First-principles data

We ran DFT (r2SCAN) on the titanium tungsten aluminum carbide Ti₂W₂AlC₃ (P6₃/mmc) and found that its cell volume V is 185.4 Å³, its number of formula units Z is 2 and its volume per atom is 11.59 Å³.

When AgBr₆RbSi (P312) is calculated with SevenNet-0+D3(BJ) (machine-learned potential), the cell volume V is 298.0 Å³ and the number of formula units Z is 1.

When Li2ZrF6 (P-31m) is calculated with DFT (r2SCAN), the cell volume V is 98.55 Å³ and the number of formula units Z is 1.

When NiCuIn intermetallic (P3m1) is calculated with DFT-PBEsol, the cell volume V is 167.2 Å³ and the number of atoms in the cell is 12.

When ZnTe (F-43m) is calculated with PBE+D3(BJ), the cell volume V is 225.7 Å³ and the number of atoms in the cell is 8.

We ran SG4 on Zr₂Zn₃In intermetallic (Pmm2) and found that its cell volume V is 107.5 Å³, its number of formula units Z is 1 and its volume per atom is 17.92 Å³.

We ran HSE06+D3 on tantalum trichloride (TaCl₃) (C2/m) and found that its cell volume V (Z = 4) is 357.8 Å³ and its volume per atom is 22.36 Å³.

We ran DFT-PBEsol on HfZrTa₂Sn₂ intermetallic (Fmm2) and found that its cell volume V is 491.9 Å³ and its number of formula units Z is 4.

When mercurous chloride (HgCl) (I4/mmm) is calculated with DFT-PBE, the cell volume V (8 atoms) is 252.4 Å³.

We ran BEEF-vdW on At₆F₃La₂Y (Cm) and found that its cell volume V is 839.1 Å³ and its number of atoms in the cell is 24.

We ran DFT (r2SCAN) on the calcium magnesium gallium nitride CaMg₂GaN₃ (Cm) and found that its cell volume V (14 atoms) is 188.9 Å³.

We ran PET-OMAD-S (machine-learned potential) on face-centered cubic ruthenium and found that its cell volume V (4 atoms) is 53.49 Å³.

When Ir₃Au intermetallic (R-3m) is calculated with DFT-PBEsol, the cell volume V (hexagonal axes) is 177.1 Å³ and the number of formula units Z is 3.

When F₃NaOTi (Ama2) is calculated with r²SCANh, the cell volume V is 317.5 Å³ and the number of formula units Z is 4.

When ordered Mg₀.₈Cd₀.₂S (I-4m2) is calculated with DFT (r2SCAN), the cell volume V is 464.0 Å³ and the number of atoms in the cell is 20.

We ran MACE-MPA-0+D3(BJ) (machine-learned potential) on SnSiO4 (Pmn21) and found that its cell volume V is 120.7 Å³ and its number of atoms in the cell is 12.

We ran DFT-PBEsol on Cd₅HgSe₃Te₃ (Pm) and found that its cell volume V is 372.2 Å³, its number of formula units Z is 1 and its volume per atom is 31.02 Å³.

We ran DFT (r2SCAN) on the magnesium molybdenum oxide Mg₃MoO₆ (R3) and found that its cell volume V (hexagonal axes, Z = 3) is 314.1 Å³.

We ran DFT (r2SCAN) on the zirconium tantalum beryllium silicide ZrTaBe₂Si₂ (P-3m1) and found that its cell volume V is 81.30 Å³ and its number of formula units Z is 1.

When C₃PbSi₃Sn (Cm) is calculated with DFT-PBE, the cell volume V is 259.3 Å³ and the number of atoms in the cell is 16.

We ran DFT (r2SCAN) on ScTiPd₄ intermetallic (Cmcm) and found that its cell volume V is 378.0 Å³, its number of formula units Z is 4 and its volume per atom is 15.75 Å³.

When BaMnAlIn2 (P4/mmm) is calculated with PET-OMat-S (machine-learned potential), the cell volume V is 127.1 Å³ and the number of atoms in the cell is 5.

When CaCu₂Se₄Si (I-42m) is calculated with MACE-MPA-0 (machine-learned potential), the cell volume V is 371.5 Å³, the number of formula units Z is 2 and the volume per atom is 23.22 Å³.

When ordered Al₀.₅Ga₀.₅P (R3m) is calculated with PET-OMat-S (machine-learned potential), the cell volume V (hexagonal axes, 12 atoms) is 250.5 Å³ and the volume per atom is 20.88 Å³.